Calculated properties

| compound | space group | functional | remark | total spin moment per formula unit [μB] |
|---|---|---|---|---|
| DyAu2In | Fm-3m | PBEsol | other calculations of this phase find no net moment | 4.74 |
| Sc$_{9}$Hf$_{8}$Co$_{15}$ | Fm$\bar{3}$m, cubic | r2SCAN | - | 9.07 |